First-principles data

ordered Hf0.75Ti0.25N (Pm-3m) | DFT (r2SCAN) | DOS at the Fermi level (SOC included): 0.35 per eV per atom | cohesion energy calculated with SO coupling: 7.11 eV/atom
AlAuBa (P4/nmm) | DFT (r2SCAN) | product of resistivity and electron mean free path along the least favourable axis: 129 ×10⁻¹⁶ Ω m²
NpPbAg2Br8 (P-1) | r2SCAN+rVV10 | electron density-of-states effective mass: 9.1 mₑ | effective DOS Nc (T = 300 K): 6.9e+20 per cm³ | energy offset of the next same-spin conduction band: 0.01 eV | energy of the opposite-spin conduction band minimum above the CBM: 0.63 eV | hole effective mass: 1.2 mₑ | hole DOS mass mdh: 1.2 mₑ
dhcp Co (P63/mmc) | DFT (r2SCAN) | shear modulus: 106 GPa | Young modulus: 274 GPa | Poisson's ratio ν: 0.30 | density: 9.16 g/cm³ | B: 223 GPa | universal anisotropy: 0.25 [measured: Co (hcp, P63/mmc): bulk modulus = 191.4 GPa; Co (hexagonal, P63/mmc): Young's modulus = 209 GPa; Co (phase not stated): Poisson's ratio = 0.31 (polycrystal, derived from measured elastic moduli); Co (α, hexagonal, P63/mmc): density = 8.9 g/cm³; Co (ε, hcp, P63/mmc): shear modulus = 77.3 GPa]
CoW (R-3m) | DFT (r2SCAN) | total ms (with SOC): 0.38 μB per formula unit
layered LiCrO2 (R-3m), at 300 K | r2SCAN+U | lattice thermal conductivity: 15 W/m·K | phonon thermal conductivity of the isotopically pure crystal: 16 W/m·K | κL at 100 nm grain size: 12 W/m·K | lattice component of thermal diffusivity: 4.4 mm²/s | volumetric heat capacity at constant volume: 3.48 MJ/(m³ K) | heat-capacity-weighted mean anharmonic linewidth relative to frequency (%): 2.3
CdSbP (C2), hydrogen at an interstitial site (H_i) | DD-RSH-CAM | (0/1+) charge transition level above the VBM: 0.65 eV | (0/1+) charge transition level below the CBM: 0.00 eV
amorphous Ni–Ca–W–P (67 at.% Ni, 16 at.% Ca, 5 at.% W and 12 at.% P) | DFT (r2SCAN) (remark: a learned potential made the glass) | density: 6.842 g/cm³ | formation energy per atom (E_form): -0.213 eV/atom
CoMnTi (Imma) | DFT (r2SCAN) | average volume of titanium atoms by Bader partitioning: 11.3 Å^3 | average volume of manganese atoms by Bader partitioning: 14.3 Å^3 | average volume of cobalt atoms by Bader partitioning: 15.0 Å^3
(001) Ni2La3B2N3 surface (I4/mmm), non-spin-polarized | DFT (r2SCAN) | surface energy σ: 0.9 J/m2
ScNaBr3 (P-1) | r2SCAN+rVV10 | electron density-of-states effective mass: 7.9 mₑ | effective DOS Nc (T = 300 K): 5.5e+20 per cm³ | energy offset of the next same-spin conduction band: 0.00 eV | hole effective mass: 10 mₑ | hole DOS mass mdh: 6.1 mₑ | 300 K effective density of valence-band states NV: 3.8e+20 per cm³
RbNa3Pa4O12 (Im-3) | DFT (r2SCAN) | average volume of rubidium atoms by Bader partitioning: 20.7 Å^3 | average volume of sodium atoms by Bader partitioning: 9.1 Å^3 | average volume of protactinium atoms by Bader partitioning: 15.8 Å^3 | average volume of oxygen atoms by Bader partitioning: 15.9 Å^3
Al2Ge2O7 (C2/c) | DFT (r2SCAN) | me*: 0.40 mₑ
α-MnMoO4 (C2/m), (010) surface, ending in 2 O (out of 6 O) over Mn, half a plane of Mo, 4 O (out of 6 O) and Mn2Mo2O4 | r2SCAN+U | surface energy σ: 0.4 J/m2
SnY2Se4 (C2/m) | hybrid DFT (HSE06) | lowest optical phonon frequency at Γ (imaginary shown as negative): 38.19 cm⁻¹
Al3BC3 (P63cm), boron vacancy (V_B), 4b site (1/3, 2/3, 0.26) | r2SCAN with HSE06 band edges (remark: further charges may be stable) | number of unpaired spins in charge state +3: 0.00 | number of unpaired spins in charge state +2: 1 | number of unpaired spins in charge state 0: 1 | number of unpaired spins in charge state -1: 0.00 | number of unpaired spins in charge state -2: 1 | number of unpaired spins in charge state -3: 0.00
tetragonal GeO2, vacancy–silicon complex (V_Ge–Si_Ge) | hybrid DFT (HSE06) (remark: Si_Ge–v_Ge(+2) can rearrange into a lower defect; Si_Ge–v_Ge can rearrange into a lower defect; v_Ge(0) can rearrange into a lower defect; the host may rearrange around v_Ge(0); v_Ge can rearrange into a lower defect) | pair binding energy (energy cost of separating the pair) for EF at the VBM: 0.16 eV
Sn12ScCa3 (P4/mmm), Mössbauer hyperfine parameters of 119Sn | DFT (r2SCAN) | ⟨δ⟩ relative to CaSnO3 or SnO2: 2.56 mm/s
CoTeS, selenium at the sulfur position (Se_S) in a sheet, on 1 of 12 sublattice sites | r2SCAN+SOC (remark: doubtful: it includes the strain energy of another functional's geometry) | substitution energy: 0.1 eV
CoGd6Cl10 (P-1) | r2SCAN+rVV10 | formation enthalpy: -2.2 eV/atom
guanajuatite (Bi2Se3) | r2SCAN+rVV10 with HSE06 band edges | p-type doping limit above the VBM: 0.27 eV | depth of the n-type pinning level below EC: 0.08 eV
amorphous TiYOx (Ti:Y = 64:36) | r2SCAN+rVV10 (remark: a learned potential made the glass; this method failed its lab check; its conductivities tend to be low) | Allen–Feldman thermal conductivity κAF at T = 600 K: 1.25 W/m·K
CuK4RbAs2 (P63/mmc) | r2SCAN+rVV10 | E above hull: 1 meV per atom | cohesive energy of the solid: 2.30 eV/atom | density: 2.85 g/cm³
PBr7 (Pnma) | r2SCAN and r2SCAN+rVV10 | highest LO frequency of the IR-active modes: 483 cm⁻¹
NaCaIrH6 (F-43m), (110) surface, ending in 2 H over NaCaIrH2 | DFT (r2SCAN) | surface energy σ: 0.6 J/m2
InNaSe2 (R-3m) | DFT (r2SCAN) | formation enthalpy: -1.0 eV/atom
CuAg8 (C2/m), biaxially strained by +4.5% in the (100) plane, cell otherwise fixed | DFT (r2SCAN) | average nearest-neighbour interatomic distance: 2.846 Å | shortest bond length from Cu to its first coordination sphere: 2.736 Å | longest Cu bond length in the first coordination shell: 3.118 Å
Al6Tc (Cmcm) | DFT (r2SCAN) | unscreened Drude plasma frequency ħω_p: 3.29 eV | smallest eigenvalue of the unscreened plasma frequency tensor: 2.52 eV | lowest bulk plasmon energy: 18.05 eV | αs (opaque sample): 45 % | VLT (10 nm film): 15 % | width of the photon-energy range with hyperbolic dispersion: 0.00 eV
(101) Bi3Ba5O surface (I4/mcm), half a plane of Ba termination above Bi, pattern: 1 of 2 that end so | r2SCAN+rVV10 | computed Eg,surf: 0.36 eV
CrCuO4 (Cmcm), element: Cu | PBEsol+U+V (U and V by linear response) | maximum local magnetic moment (PBEsol+U+V): 0.75 μ_B
V2PtTe3 (P21/m) | r2SCAN+rVV10 | density: 8.40 g/cm³ | decomposition energy (negative if stable): 176 meV per atom | cohesive energy of the solid: 4.31 eV/atom | total DOS at the Fermi energy: 0.45 per eV per atom
RhLi3 (P63/mmc) | DFT (r2SCAN) | volume per atom: 15 Å³/atom